{"formula": "SbCl3F2", "sg": "P63/mmc", "xc": "r2SCAN+D4", "unit cell volume (12 atoms) [Å³]": 316.8, "volume per atom [Å³]": 26.40}
{"formula": "Ga2Sb2Te5", "sg": "P-3m1", "xc": "rev-vdW-DF2", "unit cell volume (9 atoms) [Å³]": 290.8}
{"formula": "VMgNaF6", "sg": "P-31c", "xc": "PBE+U", "unit cell volume (18 atoms) [Å³]": 219.1, "volume per atom [Å³]": 12.17}
{"formula": "SnCdSe2", "sg": "P4/mmm", "xc": "DFT-PBE", "unit cell volume [Å³]": 102.4, "number of atoms in the cell": 4, "volume per atom [Å³]": 25.60}
{"formula": "ZrScSr2O6", "sg": "P21/c", "xc": "MACE-MPA-0 (machine-learned potential)", "unit cell volume (Z = 2) [Å³]": 285.0}
{"formula": "YbCa3S4", "sg": "Pmmm", "xc": "DFT-r2SCAN", "unit cell volume (Z = 1) [Å³]": 181.1}
{"formula": "AlCd4Hf5", "sg": "P4/mmm", "xc": "HISS", "unit cell volume (Z = 1) [Å³]": 205.8, "volume per atom [Å³]": 20.58}
{"formula": "CdSnO3", "sg": "R3c", "xc": "DFT-HSE06", "unit cell volume (hexagonal axes, 30 atoms) [Å³]": 370.3, "volume per atom [Å³]": 12.34}
{"formula": "FeCoF5", "sg": "Immm", "xc": "r2SCAN+U", "unit cell volume [Å³]": 182.6, "number of atoms in the cell": 14}
{"formula": "Zn3RuLa2", "sg": "R-3m", "xc": "DFT-PBEsol", "unit cell volume (hexagonal axes) [Å³]": 343.3, "number of atoms in the cell": 18}
{"formula": "CuAg6", "sg": "R-3m", "xc": "EAM (force field)", "unit cell volume (hexagonal axes, 21 atoms) [Å³]": 344.1, "volume per atom [Å³]": 16.39}
{"formula": "CeSiO4", "sg": "I41/amd", "xc": "DFT-r2SCAN", "unit cell volume (24 atoms) [Å³]": 305.0}